We ran r2SCAN on BiCrO$_4$F(110) surface [C2/m] (terminated by half a plane of O, with half a plane of O and Cr beneath) and found that its E − E$_{VBM}$ of occupied surface states is 0.46 eV and its direction-averaged surface stress (tensile positive) is 1.0 N/m.

We ran r2SCAN on perovskite PrGaO$_3$(100) surface (terminated by 2 O, with Pr beneath) (remark: 4f levels left out) and found that its E − E$_{VBM}$ of occupied surface states is 0.45 eV, its onset of empty surface states below the bulk CB edge is 0.80 eV and its direction-averaged surface stress (tensile positive) is 1.3 N/m.

When HfTi$_2$Ni$_4$Sb$_4$(101) surface [I$\bar{4}$2m] (terminated by half a plane of Sb, with Ni beneath) is calculated with r2SCAN, the E − E$_{VBM}$ of occupied surface states is 0.38 eV, the onset of empty surface states below the bulk CB edge is 0.27 eV and the direction-averaged surface stress (tensile positive) is 1.2 N/m.

When Na$_3$GaF$_6$(010) surface [P2$_1$/c] (F-terminated, with F beneath) is calculated with r2SCAN, the E − E$_{VBM}$ of occupied surface states is 0.78 eV and the direction-averaged surface stress (tensile positive) is -0.1 N/m.

We ran r2SCAN on RbCdZrF$_7$(010) surface [Cmcm] (terminated by half a plane of Rb, with F beneath) and found that its E − E$_{VBM}$ of occupied surface states is 0.11 eV, its onset of empty surface states below the bulk CB edge is 0.44 eV and its direction-averaged surface stress (tensile positive) is 0.6 N/m.

We ran r2SCAN on Mg$_3$N$_2$(0001) surface [R$\bar{3}$c] (N-terminated, with 3 Mg beneath) and found that its E − E$_{VBM}$ of occupied surface states is 0.37 eV, its onset of empty surface states below the bulk CB edge is 0.29 eV and its direction-averaged surface stress (tensile positive) is -1.4 N/m.

We ran r2SCAN on Ba$_2$Nb$_6$O$_{15}$(TeO$_3$)$_2$(20$\bar{1}$) surface [C2/m] (terminated by half a plane of O, with 3 O beneath) and found that its E − E$_{VBM}$ of occupied surface states is 0.12 eV and its direction-averaged surface stress (tensile positive) is 1.7 N/m.